Calculated properties

[r2SCAN+rVV10 with HSE06 band edges] PSrTe3 in P21/c, N substituting for P, in the growth limit that most favours this defect: formation energy with Fermi level in mid gap = 2.84 eV